Boltzmann equation in the hybrid HSE06 run on lithium aluminum sulfide LiAlS2 (I-42d) finished: off-diagonal share of the lattice thermal conductivity at 300 K in an HSE06 BTE calculation = 1.02 %, ratio of maximum to minimum directional lattice thermal conductivity at 300 K from the Boltzmann transport equation with HSE06 = 1.37, phonon thermal conductivity κ_ph at 300 K in the direction of poorest heat conduction, calculated with HSE06 = 18.44 W m⁻¹ K⁻¹, average phonon broadening relative to mode frequency at 300 K from the BTE with the HSE06 hybrid functional = 0.86 %, HSE06-BTE ⟨κ_l⟩ at 300 K = 20.70 W m⁻¹ K⁻¹
Boltzmann equation in the hybrid HSE06 run on ilmenite CdSnO3 (R-3) finished: off-diagonal share of the lattice thermal conductivity at 300 K in an HSE06 BTE calculation = 3.49 %, ratio of maximum to minimum directional lattice thermal conductivity at 300 K from the Boltzmann transport equation with HSE06 = 1.46, lattice contribution to the thermal conductivity at 300 K, minimized over direction (Boltzmann equation, HSE06 hybrid functional) = 5.64 W m⁻¹ K⁻¹, average phonon broadening relative to mode frequency at 300 K from the BTE with the HSE06 hybrid functional = 1.78 %, average lattice thermal conductivity at 300 K (HSE06) = 7.4 W m⁻¹ K⁻¹
Boltzmann equation in the hybrid HSE06 run on Ca2FeAlPO3 (P4/nmm) finished: off-diagonal share of the lattice thermal conductivity at 300 K in an HSE06 BTE calculation = 6.90 %, average phonon broadening relative to mode frequency at 300 K from the BTE with the HSE06 hybrid functional = 2.51 %